First-principles data

P2S7 in P2_1/c, N dopant on a S site (NS), crystallographic site 4e at (0.03, 0.65, 0.82), synthesis conditions most favoring the defect / r2SCAN+rVV10 with HSE06 band edges / formation energy (EF = Eg/2): 1.75 eV
HgCdTe2 in Pmn2_1, La dopant on a Hg site (LaHg), at the defect's most favorable μ limit / r2SCAN+rVV10 with HSE06 band edges / formation energy (EF = Eg/2): 0.89 eV
GaAlP2 in R3m, H interstitial (H_i), at the defect's most favorable μ limit / r2SCAN with HSE06 band edges / formation energy (EF = Eg/2): 2.18 eV
Al2S3 (aluminium sulfide) in I4_1/amd, Al vacancy (VAl), crystallographic site 8e at (0, 0.25, 0.2), synthesis conditions most favoring the defect / r2SCAN with HSE06 band edges (remark: further charges may be stable) / formation energy (EF = Eg/2): 1.11 eV
SrCa2Te3 in Immm, interstitial Te, in the growth that favours it most / r2SCAN+rVV10 with HSE06 band edges / formation energy (EF = Eg/2): 1.98 eV
y-yttrium pyrosilicate, P dopant on a Si site (PSi), crystallographic site 2e at (0.71, 0.25, 0.13), synthesis conditions most favoring the defect / r2SCAN with HSE06 band edges / formation energy (EF = Eg/2): 0.18 eV
spinel CdSc2Se4, antisite Cd on the Se sublattice (CdSe), at the defect's most favorable μ limit / r2SCAN+rVV10 with HSE06 band edges / formation energy (EF = Eg/2): 1.17 eV